DFT results

Formula; Space group; Method; Result
Cu2 Hf1 Te3; P21/m, no. 11; HSE06+D3(BJ); "unit cell volume (12 atoms) 283.1 Å³; volume per atom 23.59 Å³"
pyrite-type RuS2; Pa-3; PBE; "unit cell volume 180.3 Å³; number of formula units Z 4; volume per atom 15.02 Å³"
Y2Ni3AlGe4; P-4m2; MACE-MPA-0 (machine-learned potential); unit cell volume (Z = 1) 167.1 Å³
CrB-type PrNi; -; MACE-MPA-0 (a learned potential that was trained on PBE), at its own relaxed structure and not DFT's; "unit cell volume 179.9 Å³; number of formula units Z 4"
Mg3 Pd13 Si2; P4/mmm, no. 123; PBEsol; "unit cell volume (18 atoms) 269.8 Å³; volume per atom 14.99 Å³"
Al2 B2 Ga2 P1 Sb5; C2, no. 5; PBEsol; unit cell volume (24 atoms) 560.7 Å³
In3 Ni2 Y3; P-62m, no. 189; r2SCAN; "unit cell volume 176.0 Å³; number of formula units Z 1"
In1 Sb1 Si1 Sn1; R3m, no. 160; r2SCAN+rVV10; unit cell volume (hexagonal axes, 12 atoms) 368.6 Å³
SrLa2SnO6; R3; PBEsol; "unit cell volume (hexagonal axes) 466.3 Å³; number of atoms in the cell 30"
zinc-blende gallium monoarsenide; -; PBEsol; "unit cell volume 181.6 Å³; number of atoms in the cell 8"
Bi2Te3 (dibismuth tritelluride); Imm2, no. 44; MS1; "unit cell volume 357.3 Å³; number of formula units Z 2"
Hf1 Pt1 Zr1; P4/nmm, no. 129; PET-OMat-S (machine-learned potential); "unit cell volume 118.6 Å³; number of atoms in the cell 6"
Ir6 Nb1 Ti1; P-6m2, no. 187; r2SCAN; "unit cell volume 117.1 Å³; number of formula units Z 1"
MnFeSn2; Fm-3m; PBEsol; "unit cell volume 256.2 Å³; number of formula units Z 4"
C1 La1 Si2 V2; P4/mmm, no. 123; vdW-DF3-opt1; unit cell volume (Z = 1) 91.37 Å³
N2 Nb1 Ta1; P-6, no. 174; PET-MAD-S 1.6 (machine-learned potential); "unit cell volume 130.0 Å³; number of atoms in the cell 12"